DFT results

r2SCAN meta-GGA gives Cu₃Ag [C2/m] an absorption cross section per unit volume of a small sphere in water from 400 to 700 nm of 30 μm²/μm³ and an absorption cross section per unit volume of a small sphere in water from 700 to 1350 nm of 1.1 μm²/μm³. r2SCAN+rVV10 predicts that Ba₂SnTe₃ [C2/c] has a bulk modulus of 32 GPa. r2SCAN meta-GGA predicts that Ti3P [P42/n] has a main component V_zz of the EFG tensor at P of -0.97 ×10²¹ V/m² and an EFG asymmetry (P) of 0.71. r2SCAN+rVV10 gives Rb₈As₂Se [Immm] a calculated band gap of 0.58 eV. r2SCAN shifted to the HSE06 gap gives TlBa₃RhO₆ [R3̄c] a refractive index extrapolated to infinite wavelength of 2.30, an optical dielectric constant of 5.29, a real refractive index (589 nm) of 2.48, an optical anisotropy Δn in the long-wavelength limit of 0.388, a refractive-index anisotropy at 589 nm of 0.616 and a direct absorption onset at α = 1 μm⁻¹ of 2.69 eV. r2SCAN+U+rVV10 gives Cs₂MnAuBr₆ [I4/mmm] a m(Mn) of 4.32 μ_B and a m(Au) of -0.30 μ_B. HSE06 with spin–orbit coupling predicts that hole carriers in wurtzite AlN [P6₃mc] has a peak relaxation-time-normalized power factor at 300 K of 7.4 ×10¹⁰ W/(m K² s), a peak relaxation-time-normalized power factor at 600 K of 25 ×10¹⁰ W/(m K² s) and a peak relaxation-time-normalized power factor at 900 K of 54 ×10¹⁰ W/(m K² s). r2SCAN meta-GGA gives GaAl₂P₃ [I4̄m2] (at 1 GPa) a lowest q = 0 optical phonon frequency ν_opt (minus sign if imaginary) of 102.7 1/cm, a directionally averaged lattice thermal conductivity κ_L at 300 K of 48.45 W/m-K, a κ_ph(300 K) perpendicular to the c axis of 54.48 W/m-K and a directionally averaged lattice thermal conductivity at 300 K without isotope scattering of 49.61 W/m-K. r2SCAN meta-GGA gives CaMg₂NpO₆ [R3] a conduction-band effective mass parallel to the ab plane of 24 mₑ. r2SCAN meta-GGA gives Sc₅Au₂Sb [I4/mcm] an interband contribution to ε_2 at 0.5 eV of 45, an interband contribution to ε_2 at 0.75 eV of 48, an interband contribution to ε_2 at 1 eV of 39, an interband contribution to ε_2 at 1.25 eV of 27, an interband contribution to ε_2 at 1.5 eV of 19 and an interband contribution to ε_2 at 2 eV of 14. r2SCAN+U predicts that SrCo₂V₂O₈ [I4₁cd] has a per-axis rms displacement of Sr atoms from equilibrium at 298 K of 0.108 angstrom, a per-axis rms displacement of Co atoms from equilibrium at 298 K of 0.077 angstrom, a per-axis rms displacement of V atoms from equilibrium at 298 K of 0.071 angstrom and a per-axis rms displacement of O atoms from equilibrium at 298 K of 0.095 angstrom. r2SCAN meta-GGA gives ZrFeB4 [Cmmm] a C44 of 191 GPa, a C55 of 172 GPa and a C66 of 229 GPa. HSE06 hybrid DFT predicts that a Sr-site vacancy (V(Sr)) in SrMgGe [Pnma] has an ε(0/-) − E_v of 0.00 eV, an E_c − ε(0/-) of 0.39 eV, an ε(-/2-) − E_v of 0.03 eV and an E_c − ε(-/2-) of 0.36 eV. r2SCAN+rVV10 gives NiPSe₃ [C2/m] (+3.6% biaxial strain in the (001) plane, other dimensions held) (remark: not the ground state) a lowest q = 0 optical phonon frequency ν_opt (minus sign if imaginary) of 74.63 1/cm. r2SCAN meta-GGA gives Cu₂SiSe₃ [Imm2] a formation enthalpy of -0.35 eV atom⁻¹. r2SCAN shifted to the HSE06 gap gives Cs₂SeF₆ [P3̄m1] a RI at 589 nm (polarization ⊥ c) of 1.68 and a refractive index n_c at 589 nm of 1.66. r2SCAN meta-GGA predicts that Na₆Mg(SO₄)₄ [P2₁/c] has a hole band mass in a direction inclined at 5° to [001] of 7.5 mₑ, a m*_h,b of 27 mₑ and a valence-band hole effective mass at an angle of 5° to the reciprocal axis a* of 48 mₑ. r2SCAN and r2SCAN+rVV10 predicts that Ge2O3(SO4) [Pmn21] has a largest component of the Pockels tensor of 2.87 pm/V, a maximum electro-optic figure of merit n³r of 12.1 pm/V and a highest n³r normalized by the relative permittivity in the field direction of 1.98 pm/V. r2SCAN+U gives Pb₂CoTeO₆ [P1̄] a hole eff. mass (13° from [011̄]) of 2.4 mₑ, a hole eff. mass (9° from [11̄1̄]) of 3.6 mₑ and a hole effective mass at 12° from the a axis of 4.3 mₑ. HSE06 hybrid DFT gives NaGdTiO₄ [Pbcm] a calculated minimum direct band gap of 4.23 eV and a bandgap calculated with spin–orbit coupling (SOC) of 4.21 eV. DFT-LDA gives In4Al2PAs5 [P3m1] (remark: doubtful: the gap is so narrow that the bands may be inverted) a direction-averaged hole mass m_h (harmonic mean) of 0.065 mₑ. r2SCAN meta-GGA gives delafossite AgAlO₂ [R3̄m] (at 3 GPa) a c33 of 541.3 GPa, a c44 of 14.31 GPa and a Poisson's ratio (Voigt–Reuss–Hill average) of 0.350. r2SCAN+rVV10 gives Bi₂CuInSe₅ [Cmc2₁] an energy above hull (E_hull) of 69 meV atom⁻¹, an atomisation energy per atom of 3.23 eV atom⁻¹, a mass density of 7.23 g/cc and an E_form (SOC) of -0.366 eV atom⁻¹. DFT (PBEsol) gives Y₃Pd₂Ga [P4/mmm] a c33 of 122.1 GPa, a c44 of 37.73 GPa, a Drude ħω_p (rms average over x, y and z) of 4.454 eV, a Drude plasma frequency for light polarized in the basal plane of 4.641 eV, a Drude plasma frequency for light polarized along c of 4.054 eV and a direction-averaged ρλ of 13.64 10⁻¹⁶ Ω m². HSE06 hybrid DFT predicts that Na2FeGeCl6 [P1] has a highest Fe on-site moment magnitude within atom-centered spheres of 3.60 μ_B. r2SCAN+D3(BJ) predicts that C₃H₆N₈ [P1̄] (at 1 GPa) has a distance from carbon to the furthest atom in its first coordination sphere of 1.387 angstrom and a ΔV/V_0 of -4.069 %. DFT (PBEsol) predicts that Ag2CuAsS4 [I-4] has a lowest q = 0 optical phonon frequency ν_opt (minus sign if imaginary) of 21.30 1/cm. HSE06 hybrid DFT predicts that Lu-site Re (Re(Lu)) in M-type LuTaO₄ [C2/c] (25% Re) (remark: doubtful: the result may have an error that comes from the set-up or the analysis) has a largest single-site spin moment (m_max) of 1.222 μ_B. r2SCAN meta-GGA gives MgNiCu₁₄ [Amm2] an atomic volume of 11.7 Å^3/atom. r2SCAN+rVV10 gives 1T-TiS₂ [P3̄m1] an average linear thermal expansion coefficient at 100 K of 14.9 ppm/°C, an average linear thermal expansion coefficient at 200 K of 19.4 ppm/°C, an average linear thermal expansion coefficient at 300 K of 21.0 ppm/°C, an average linear thermal expansion coefficient at 400 K of 21.0 ppm/°C and an average linear thermal expansion coefficient at 500 K of 21.0 ppm/°C. In experiments on it, the linear thermal expansion coefficient is 19.4 10⁻⁶/K (C6, along c, 298 K, Ti1+xS2, x near 0). r2SCAN+rVV10 predicts that C2H2N4O12 [P21/c] has a main component V_zz of the EFG tensor at C of -4.26 ×10²¹ V/m², an EFG asymmetry (C) of 0.68, a main component V_zz of the EFG tensor at H of 2.49 ×10²¹ V/m², an EFG asymmetry (H) of 0.04, a size of the H NMR quadrupolar coupling C_Q of 0.172 MHz and a frequency of the uppermost H NQR line of 0.131 MHz. TM gives MgTiRhIn [F4̄3m] a formation enthalpy of -0.42 eV atom⁻¹.